r2SCAN+rVV10 with HSE06 band edges predicts that Sb(0001) deposited on TiO2-terminated SrTiO3(001) has a Schottky barrier height for electrons of 1.13 eV. r2SCAN gives Al2BaMg2N4 [Cm, #8] (remark: signs depend on the cell's orientation) an EO coefficient r62 of -2.36 pm/V, an EO coefficient r21 of -1.91 pm/V, an EO coefficient r33 of 1.53 pm/V, an EO coefficient r31 of 0.88 pm/V, an EO coefficient r53 of 0.71 pm/V and an EO coefficient r11 of 0.71 pm/V. r2SCAN+rVV10 predicts that AgAlSe2(110) deposited on Mg2NF(101) has a work of separation of 1.26 J/m², a shortest nearest-neighbour distance across the interface of 1.86 Å and an interfacial dipole energy of 2.84 eV. r2SCAN+rVV10 predicts that TiSe(10-10) deposited on InSe(0001) (P6_3/mmc) has a shortest nearest-neighbour distance across the interface of 3.38 Å and an interfacial dipole energy of -0.215 eV. r2SCAN shifted to the HSE06 gap predicts that Zn2Si2SbAs3 [C2] has a static index of refraction (electronic only) of 3.35, an ε∞ of 11.3, a n at 589 nm of 4.06, an optical birefringence (λ → ∞) of 0.088, a Δn at 589 nm of 0.264 and a direct absorption onset at α = 1 μm⁻¹ of 1.56 eV. r2SCAN+U predicts that AgCa2CuF8 [P-1, #2] has a 4d-projected electron count per Ag site in the occupied bands of 9.3, a normalized first moment of the occupied Ag 4d projected density of states about the VBM of -2.26 eV, a 3d-projected electron count per Cu site in the occupied bands of 9.1, a normalized first moment of the occupied Cu 3d projected density of states about the VBM of -3.09 eV, a 2p-projected electron count per F site in the occupied bands of 5.7 and a normalized first moment of the occupied F 2p projected density of states about the VBM of -2.99 eV. r2SCAN predicts that the B6Ge2O16Sr3(110) surface [P-1, #2] (remark: may be polar) has an E_surf of 0.96 J/m². r2SCAN with HSE06 band edges predicts that N on O's site in Ba2Bi2O5 [P21/c] (site 2a at 0 0 0, in the growth that favours it most) (remark: further charges may be stable) has a formation energy at the VBM for charge state +1 of 2.57 eV, a formation energy at the VBM for charge state 0 of 3.42 eV and a formation energy at the VBM for charge state -1 of 4.62 eV. r2SCAN predicts that the Ag2CdGeS4(110) surface [Pna2_1, #33] (CdGeS2 termination above AgCdS) has an E_surf of 0.46 J/m². r2SCAN gives pyrite-type GeN2 (at 600 K) a median phonon MFP for thermal transport of 100 nm, a median group velocity vg of the heat carriers of 6.1 km/s and a κ-weighted median phonon relaxation time of 17 ps. r2SCAN+rVV10 gives Ba2BeSb2 [Ibam, #72] an energy above the ground-state hull of 20 meV/atom, a cohesive energy per atom of 3.74 eV/atom, a density ρ of 5.19 g cm⁻³ and a formation energy per atom including spin-orbit coupling of -0.960 eV/atom. r2SCAN gives Ir2LaNbTa [I-4m2, #119] a density of states at the Fermi energy including spin-orbit interaction of 0.63 per eV per atom and a cohesive energy including spin-orbit coupling of 6.76 eV/atom.